Simulation summary

Formula; Symmetry; Theory; Result
Li₆Ca₂N; P4/mmm; r2SCAN+rVV10; conventional cell volume (Z = 1) 197.3 Å³
V2MoMn; P4/mmm; DFT-r2SCAN; "conventional cell volume 52.17 Å³; number of formula units Z 1; volume per atom 13.04 Å³"
rutile MgF2; P42/mnm; DFT (LDA); "unit-cell volume 62.52 Å³; number of formula units Z 2; volume per atom 10.42 Å³"
geikielite (MgTiO3); R-3; optB88-vdW; "unit-cell volume (hexagonal axes) 311.4 Å³; number of atoms in the cell 30"
InAlN2; R3m; r2SCAN+D3(BJ)+SOC; conventional cell volume (hexagonal axes, 24 atoms) 307.5 Å³
MgAu₂PbSn₂; R3m; DFT-PBEsol; volume of the unit cell (hexagonal axes, 18 atoms) 436.8 Å³
Pd₈Sb₂As; C2/m; DFT-r2SCAN; "unit-cell volume (Z = 2) 362.6 Å³; volume per atom 16.48 Å³"
SnBrF; Pnma; r2SCAN+rVV10; "volume of the conventional unit cell 290.6 Å³; number of formula units Z 4"
Rb2MnSeS2; C2/m; r2SCAN+rVV10; "cell volume V (Z = 4) 715.4 Å³; volume per atom 29.81 Å³"
lithium magnesium germanate; C2/m; DFT-PBEsol; "cell volume 141.1 Å³; number of atoms in the cell 16"
PtGaSi₂; Cmcm; DFT-r2SCAN; conventional cell volume (Z = 4) 306.6 Å³
W₃Te; Pm-3n; DFT-PBEsol; unit cell volume (8 atoms) 133.9 Å³
Au₂CdSiS₃Te; Cm; DFT (LDA); cell volume V (16 atoms) 352.9 Å³
Sc₃AlN₄; Amm2; DFT-HSE06; unit cell volume (16 atoms) 220.4 Å³
Mg₃Ag₂Zn₉; Immm; DFT-r2SCAN; "unit-cell volume (28 atoms) 470.1 Å³; volume per atom 16.79 Å³"
Ag2TaNbO6; R-3; DFT-PBEsol; "unit cell volume (hexagonal axes) 358.2 Å³; number of atoms in the cell 30; volume per atom 11.94 Å³"
GdPtHgCd; F-43m; PBEsol+U; "conventional cell volume 330.0 Å³; number of formula units Z 4"
KAlSbH; R3m; vdW-DF3-opt1; "unit-cell volume (hexagonal axes) 302.5 Å³; number of formula units Z 3; volume per atom 25.21 Å³"
cubic barium zirconate; -; optPBE-vdW; "cell volume 75.92 Å³; number of atoms in the cell 5; volume per atom 15.18 Å³"
BaRhInSn₂; I4mm; DFT-r2SCAN; "volume of the conventional unit cell 267.4 Å³; number of atoms in the cell 10; volume per atom 26.74 Å³"
ScS₂; C2/c; r2SCAN+rVV10; unit cell volume (72 atoms) 1553 Å³
Na5AgGe2Se7; C2/c; HSEsol; unit cell volume (60 atoms) 1512 Å³
Ru₃Cu; P-6m2; PET-OMat-S (machine-learned potential); "conventional cell volume 54.11 Å³; number of atoms in the cell 4"
Y₂MnB₂C₂; Ibam; DFT-PBE; unit-cell volume (28 atoms) 405.2 Å³
NbMo₅; Cmmm; optB88-vdW; "volume of the unit cell 195.4 Å³; number of formula units Z 2"
MgSn₅Te₆; C2/m; DFT-PBEsol; "cell volume (Z = 2) 728.5 Å³; volume per atom 30.35 Å³"
Ag₂GeTeO₆; R3; r2SCAN+rVV10; cell volume (hexagonal axes, Z = 3) 381.0 Å³
KNa₂Sb; R3m; PET-MAD-S 1.6 (machine-learned potential); volume of the conventional unit cell (hexagonal axes, 12 atoms) 452.7 Å³
Cu₃AgCl₄; P-43m; GFN1-xTB (tight binding); "cell volume 178.1 Å³; number of formula units Z 1; volume per atom 22.26 Å³"
InAl5NAs5; P3m1; GFN1-xTB (tight binding); "unit cell volume (Z = 1) 247.1 Å³; volume per atom 20.59 Å³"
ZnAlSbSe; R3m; r2SCAN+SOC; "volume of the unit cell (hexagonal axes, 12 atoms) 314.8 Å³; volume per atom 26.23 Å³"
CaLa₃Ni₄; P3m1; DFT-r2SCAN; "unit-cell volume (8 atoms) 208.2 Å³; volume per atom 26.02 Å³"